DFT results

Within GGA-PBE, TbNi2Al10 (Cmcm) is found to have a cell volume (Z = 4) of 827.8 Å³.